DFT results

With PBEsol+DMFT, we obtain for the (001) C3 Hf2 V2 surface [C2/m, no. 12] (14.9 Å film) a maximum long-time d-shell magnetic moment in the paramagnetic phase of 0.473 μ_B, a max. instantaneous d moment of 1.840 μ_B and a quasiparticle mass enhancement of 1.245.
Calculations on As1 Ba1 Fe2 P1 [I4mm, no. 107] (-1.5% uniaxial strain along [100]) with PBEsol+DMFT yield a maximum long-time d-shell magnetic moment in the paramagnetic phase of 0.309 μ_B, a max. instantaneous d moment of 1.761 μ_B and a quasiparticle mass enhancement of 1.465.
With PBEsol+DMFT, we obtain for Mn1 Si1 Sr1 [P4/nmm, no. 129] a maximum long-time d-shell magnetic moment in the paramagnetic phase of 2.112 μ_B and a max. instantaneous d moment of 2.709 μ_B.
With PBEsol+DMFT, we obtain for Al3 Mn1 Ni2 Y3 [P-62m, no. 189] (-2.25% biaxial strain in the (0001) plane, other dimensions held) a maximum long-time d-shell magnetic moment in the paramagnetic phase of 2.538 μ_B and a max. instantaneous d moment of 2.923 μ_B.
Calculations on Co1 Fe1 Ta1 Ti1 [F-43m, no. 216] (-2% biaxial strain in the (001) plane) with PBEsol+DMFT yield a maximum long-time d-shell magnetic moment in the paramagnetic phase of 0.545 μ_B, a max. instantaneous d moment of 1.724 μ_B and a quasiparticle mass enhancement of 1.665.
With PBEsol+DMFT, we obtain for Na at the Sr position in B1 Fe1 Sr1 [P4/nmm, no. 129] (1 in 8) a maximum long-time d-shell magnetic moment in the paramagnetic phase of 0.566 μ_B and a max. instantaneous d moment of 1.744 μ_B.
Calculations on Lu at the Sc position in Ge1 Li1 Pd1 Sc1 [F-43m, no. 216] (25% Lu) with PBEsol+DMFT yield a maximum long-time d-shell magnetic moment in the paramagnetic phase of 0.000 μ_B and a max. instantaneous d moment of 0.768 μ_B.
With PBEsol+DMFT, we obtain for N at the C position (next to 3 Cr and 3 Hf) in Al2 C2 Cr1 Hf3 [P3m1, no. 156] (1 in 8) a maximum long-time d-shell magnetic moment in the paramagnetic phase of 1.355 μ_B and a max. instantaneous d moment of 2.394 μ_B.